VTc₂O₉ (vanadium technetium oxide) in Cmc2₁ / r2SCAN meta-GGA / mean-field ordering temperature: 118 K / paramagnetic Curie temperature θp: -113 K / magnon bandwidth W: 74 meV / max. magnon speed: 61 km s⁻¹
Sr₂PuCl₈ (strontium plutonium chloride) in C2/m / r2SCAN+rVV10 / E_hull: 51 meV atom⁻¹ / cohesive energy per atom: 4.17 eV per atom / D_calc: 3.67 g/cc / formation energy per atom including spin-orbit coupling: -2.535 eV per atom
Ru(0001) in contact with MgAl₂O₄(001) (spinel type) / r2SCAN+rVV10 (remark: this method failed a lab check: a work of adhesion's change between two substrates) / separation work: 0.940 J m⁻² / Wad (capped at 2γ_metal): 0.939 J m⁻² / θc: 135 deg
BaCuP2O7 in P-1, (010) surface, ending in 2 O over Cu, from the bulk band edges / r2SCAN meta-GGA / VBM depth below vacuum: 6.72 eV
calcium orthostannate in Pbam, point defect Oᵢ / r2SCAN with HSE06 band edges / E_ZPL (hole capture, initial charge -2): 2.68 eV / lattice relaxation energy for hole capture by the -2 charge state: 1.09 eV / average phonon energy ⟨ħω⟩ for hole trapping at a defect of charge -2: 46 meV / lower-bound Huang-Rhys factor for capture of a hole by the defect with charge -2: 23.9 / classical barrier for nonradiative hole capture in charge state -2: 0.58 eV / Eem (radiative h⁺ capture, initial charge -2): 1.59 eV
intermetallic Sc₂HfCu in P4/mmm, +1% strain along [001], no Poisson relaxation / HSE12s+SOC / DOS near EF (about ±0.2 eV): 0.923 states/eV per atom / avg. Fermi velocity vF: 2.761 10⁵ m/s / strain energy Es: 0.985 meV atom⁻¹ / uniaxial stress (+ tensile, − compressive): 1.349 GPa
Na3Ag3W2O6F6 in R-3, interstitial H / r2SCAN with HSE06 band edges / (+/−) charge transition level above the VBM: 2.58 eV / (+/−) charge transition level below the CBM: 1.44 eV
NiMnSe2 in P-3m1, at 600 K / r2SCAN meta-GGA / size of cubic forces relative to harmonic forces in per cent for classical thermal motion: 30 / 4ph percentage of the scattering rate of heat-carrying modes: 22 / percentage contribution of tunneling to thermal conductivity: 14
Pd₄S₃O in I4̄2m / r2SCAN meta-GGA / compression modulus: 121 GPa
Sc₂CSe in R3̄m / HSE06 hybrid DFT / computed energy band gap: 0.00 eV
ordered W₀.₇₅Mo₀.₂₅ in Fm3̄m / r2SCAN meta-GGA / modulus of rigidity (G): 149 GPa / Young's modulus E: 386 GPa / Poisson ratio (ν): 0.29 / D_calc: 17 g/cc / bulk modulus B: 309 GPa / universal anisotropic index: 0.08
intermetallic Co₆NiPt₁₂ in R3̄ / r2SCAN meta-GGA / magnetic polarization J: 0.77 T / spin polarization at the Fermi level: -47 %